Simulation summary

HfTiSn [P63/mmc]
functional: r²SCAN
energy above the convex hull: 52 meV atom⁻¹
E_coh per atom: 5.15 eV/atom
D(EF): 0.22 per eV per atom
γ_bare: 1.53 mJ/(mol K²)
crystal density: 9.73 g cm⁻³
energy of formation including the spin-orbit interaction: -0.379 eV/atom

V [#227]
functional: r²SCAN
energy above the convex hull: 107 meV atom⁻¹
E_coh per atom: 4.56 eV/atom
D(EF): 1.53 per eV per atom
γ_bare: 3.62 mJ/(mol K²)
crystal density: 6.15 g cm⁻³
experimental value: V (Im-3m): cohesive energy 514.2 kJ/mol, or 5.329 eV per atom (enthalpy of atomisation), Sommerfeld coefficient 8.87 mJ/(mol K²); V (cubic, Im-3m): density 5.96 g/cm³

Pd2AuIn4 [R-3m]
functional: r²SCAN
energy above the convex hull: 61 meV atom⁻¹
E_coh per atom: 3.45 eV/atom
D(EF): 0.39 per eV per atom
γ_bare: 6.51 mJ/(mol K²)
crystal density: 9.55 g cm⁻³
energy of formation including the spin-orbit interaction: -0.418 eV/atom

In2 Ir3 Zr2 [#166]
functional: r²SCAN
energy above the convex hull: 0.0 meV atom⁻¹
E_coh per atom: 6.09 eV/atom
D(EF): 0.27 per eV per atom
γ_bare: 4.48 mJ/(mol K²)
crystal density: 12.28 g cm⁻³
energy of formation including the spin-orbit interaction: -0.717 eV/atom

Pt5AuP [P4/mmm]
functional: r²SCAN
energy above the convex hull: 28 meV atom⁻¹
E_coh per atom: 5.22 eV/atom
D(EF): 0.63 per eV per atom
γ_bare: 10.43 mJ/(mol K²)
crystal density: 18.3 g cm⁻³
energy of formation including the spin-orbit interaction: -0.173 eV/atom

ZrPS [P4/nmm]
functional: r²SCAN
energy above the convex hull: 67 meV atom⁻¹
E_coh per atom: 5.42 eV/atom
D(EF): 0.32 per eV per atom
γ_bare: 2.22 mJ/(mol K²)
crystal density: 5.01 g cm⁻³

Ca8 Ga1 Pd2 [#8]
functional: r²SCAN
energy above the convex hull: 86 meV atom⁻¹
E_coh per atom: 2.86 eV/atom
D(EF): 0.58 per eV per atom
γ_bare: 15.0 mJ/(mol K²)
crystal density: 2.95 g cm⁻³

Au1 La2 Ni1 Zn1 [#11]
functional: r²SCAN
energy above the convex hull: 25 meV atom⁻¹
E_coh per atom: 4.03 eV/atom
D(EF): 0.87 per eV per atom
γ_bare: 10.25 mJ/(mol K²)
crystal density: 8.65 g cm⁻³
energy of formation including the spin-orbit interaction: -0.564 eV/atom

Ag1 Au4 La1 Mg2 [#166]
functional: r²SCAN
energy above the convex hull: 93 meV atom⁻¹
E_coh per atom: 3.56 eV/atom
D(EF): 0.41 per eV per atom
γ_bare: 7.76 mJ/(mol K²)
crystal density: 10.79 g cm⁻³
energy of formation including the spin-orbit interaction: -0.576 eV/atom

CaLaCuGe3 [Fmmm]
functional: r²SCAN
energy above the convex hull: 2 meV atom⁻¹
E_coh per atom: 4.30 eV/atom
D(EF): 0.39 per eV per atom
γ_bare: 5.58 mJ/(mol K²)
crystal density: 5.78 g cm⁻³

Cr2 Mo1 W1 [#225]
functional: r²SCAN
energy above the convex hull: 169 meV atom⁻¹
E_coh per atom: 4.98 eV/atom
D(EF): 0.48 per eV per atom
γ_bare: 4.48 mJ/(mol K²)
crystal density: 11.69 g cm⁻³
energy of formation including the spin-orbit interaction: 0.170 eV/atom

Ga3 Hf1 [#139]
functional: r²SCAN
energy above the convex hull: 0.0 meV atom⁻¹
E_coh per atom: 4.13 eV/atom
D(EF): 0.23 per eV per atom
γ_bare: 2.12 mJ/(mol K²)
crystal density: 9.64 g cm⁻³
energy of formation including the spin-orbit interaction: -0.409 eV/atom

Ni5Cu2Zn2 [P-1]
functional: r²SCAN
energy above the convex hull: 65 meV atom⁻¹
E_coh per atom: 3.83 eV/atom
D(EF): 0.87 per eV per atom
γ_bare: 18.54 mJ/(mol K²)
crystal density: 9.12 g cm⁻³

Cu1 In2 Ir1 [#38]
functional: r²SCAN
energy above the convex hull: 121 meV atom⁻¹
E_coh per atom: 4.04 eV/atom
D(EF): 0.44 per eV per atom
γ_bare: 4.12 mJ/(mol K²)
crystal density: 11.64 g cm⁻³
energy of formation including the spin-orbit interaction: -0.080 eV/atom

Cu1 Mg1 Y2 [#63]
functional: r²SCAN
energy above the convex hull: 80 meV atom⁻¹
E_coh per atom: 3.56 eV/atom
D(EF): 0.82 per eV per atom
γ_bare: 7.72 mJ/(mol K²)
crystal density: 4.49 g cm⁻³

Cu2AuGa2 [C2/m]
functional: r²SCAN
energy above the convex hull: 98 meV atom⁻¹
E_coh per atom: 3.44 eV/atom
D(EF): 0.29 per eV per atom
γ_bare: 3.40 mJ/(mol K²)
crystal density: 10.21 g cm⁻³
energy of formation including the spin-orbit interaction: -0.068 eV/atom

As4 Hf1 Pd4 Zr2 [#6]
functional: r²SCAN
energy above the convex hull: 0.0 meV atom⁻¹
E_coh per atom: 5.05 eV/atom
D(EF): 0.10 per eV per atom
γ_bare: 2.6 mJ/(mol K²)
crystal density: 9.04 g cm⁻³
energy of formation including the spin-orbit interaction: -0.902 eV/atom

Lu3 Rh9 Si2 Sn3 [#189]
functional: r²SCAN
energy above the convex hull: 0.0 meV atom⁻¹
E_coh per atom: 5.71 eV/atom
D(EF): 0.19 per eV per atom
γ_bare: 7.7 mJ/(mol K²)
crystal density: 11.02 g cm⁻³
energy of formation including the spin-orbit interaction: -0.934 eV/atom

Th4CSe3 [Cmmm]
functional: r²SCAN
energy above the convex hull: 47 meV atom⁻¹
E_coh per atom: 6.32 eV/atom
D(EF): 0.66 per eV per atom
γ_bare: 12.48 mJ/(mol K²)
crystal density: 9.86 g cm⁻³
energy of formation including the spin-orbit interaction: -1.440 eV/atom

NbMoTe4 [C2/m]
functional: r2SCAN+rVV10
energy above the convex hull: 96 meV atom⁻¹
E_coh per atom: 4.13 eV/atom
D(EF): 0.40 per eV per atom
γ_bare: 5.64 mJ/(mol K²)
crystal density: 7.17 g cm⁻³
energy of formation including the spin-orbit interaction: -0.325 eV/atom

BaIr2AsP [I4mm]
functional: r²SCAN
energy above the convex hull: 6 meV atom⁻¹
E_coh per atom: 5.38 eV/atom
D(EF): 0.52 per eV per atom
γ_bare: 6.15 mJ/(mol K²)
crystal density: 10.04 g cm⁻³
energy of formation including the spin-orbit interaction: -0.853 eV/atom

Co4B3 [Pnma]
functional: r²SCAN
energy above the convex hull: 72 meV atom⁻¹
E_coh per atom: 5.53 eV/atom
D(EF): 0.48 per eV per atom
γ_bare: 7.84 mJ/(mol K²)
crystal density: 7.84 g cm⁻³

Fe1 Mn1 Np1 U1 [#216]
functional: r²SCAN
energy above the convex hull: 0.0 meV atom⁻¹
E_coh per atom: 4.49 eV/atom
D(EF): 1.08 per eV per atom
γ_bare: 10.16 mJ/(mol K²)
crystal density: 14.91 g cm⁻³
energy of formation including the spin-orbit interaction: -0.059 eV/atom

Ca2Mg4Zn [R-3m]
functional: r²SCAN
energy above the convex hull: 98 meV atom⁻¹
E_coh per atom: 1.84 eV/atom
D(EF): 0.47 per eV per atom
γ_bare: 7.77 mJ/(mol K²)
crystal density: 2.27 g cm⁻³

Co1 Sn2 [#12]
functional: r²SCAN
energy above the convex hull: 152 meV atom⁻¹
E_coh per atom: 3.60 eV/atom
D(EF): 0.60 per eV per atom
γ_bare: 4.23 mJ/(mol K²)
crystal density: 8.04 g cm⁻³
energy of formation including the spin-orbit interaction: 0.154 eV/atom

Ag1 Mg6 Pt2 [#164]
functional: r²SCAN
energy above the convex hull: 67 meV atom⁻¹
E_coh per atom: 3.22 eV/atom
D(EF): 0.35 per eV per atom
γ_bare: 7.38 mJ/(mol K²)
crystal density: 6.76 g cm⁻³
energy of formation including the spin-orbit interaction: -0.486 eV/atom

Ba3 F2 N5 Ta2 [#139]
functional: r²SCAN
energy above the convex hull: 66 meV atom⁻¹
E_coh per atom: 5.91 eV/atom
D(EF): 0.18 per eV per atom
γ_bare: 5.0 mJ/(mol K²)
crystal density: 7.54 g cm⁻³
energy of formation including the spin-orbit interaction: -1.927 eV/atom

Br7 K2 Pu2 [#65]
functional: r2SCAN+rVV10
energy above the convex hull: 36 meV atom⁻¹
E_coh per atom: 3.71 eV/atom
D(EF): 0.78 per eV per atom
γ_bare: 20.1 mJ/(mol K²)
crystal density: 4.82 g cm⁻³
energy of formation including the spin-orbit interaction: -1.878 eV/atom

Co1 Ge1 La1 [#62]
functional: r²SCAN
energy above the convex hull: 107 meV atom⁻¹
E_coh per atom: 4.71 eV/atom
D(EF): 0.46 per eV per atom
γ_bare: 3.24 mJ/(mol K²)
crystal density: 7.61 g cm⁻³

P1 Sb1 Sn1 [#8]
functional: r2SCAN+rVV10
energy above the convex hull: 98 meV atom⁻¹
E_coh per atom: 3.21 eV/atom
D(EF): 0.20 per eV per atom
γ_bare: 1.44 mJ/(mol K²)
crystal density: 5.60 g cm⁻³
energy of formation including the spin-orbit interaction: 0.059 eV/atom

Fe2PtGa [F-43m]
functional: r²SCAN
energy above the convex hull: 48 meV atom⁻¹
E_coh per atom: 4.78 eV/atom
D(EF): 0.46 per eV per atom
γ_bare: 4.32 mJ/(mol K²)
crystal density: 11.79 g cm⁻³
energy of formation including the spin-orbit interaction: -0.306 eV/atom

Pt2Bi [C2/m]
functional: r²SCAN
energy above the convex hull: 60 meV atom⁻¹
E_coh per atom: 4.67 eV/atom
D(EF): 0.52 per eV per atom
γ_bare: 3.66 mJ/(mol K²)
crystal density: 15.82 g cm⁻³
energy of formation including the spin-orbit interaction: -0.032 eV/atom